Calculated properties

1. tetragonal Mn₄Co (I4/mmm): r2SCAN unit cell volume 134.9 Å³, number of formula units Z 2, volume per atom 13.49 Å³
2. triclinic Tl₃Cu₂V₂O₈ (P-1): r2SCAN+U unit cell volume (Z = 1) 265.5 Å³